We ran r²SCAN+rVV10 on BiCuOS (P4/nmm) and found that its shear modulus is 41 GPa and its Young's modulus is 109 GPa.

We ran r2SCAN on rhombohedral YScIn2O6 (R3, rhombohedral) and found that its shear modulus is 66.9 GPa, its Young's modulus is 177 GPa, its Poisson ratio is 0.33, its density is 5.89 g/cm³, its hydrostatic bulk modulus is 166 GPa and its universal anisotropy index is 0.15.

We ran r²SCAN+rVV10 on tetragonal HgCdGeSe4 (I-4, tetragonal) and found that its shear modulus is 18.1 GPa, its Young's modulus is 46.9 GPa, its Poisson ratio is 0.30, its density is 6.31 g/cm³, its hydrostatic bulk modulus is 37.6 GPa and its universal anisotropy index is 1.2.

As measured, Pr2O3 (Ia-3) has a density of 6.34 g/cm³ (bixbyite). When bixbyite-type praseodymium(III) oxide is calculated with r2SCAN, the shear modulus is 49.8 GPa, the Young's modulus is 132 GPa, the Poisson ratio is 0.33, the density is 6.13 g/cm³, the hydrostatic bulk modulus is 128 GPa and the universal anisotropy index is 0.16.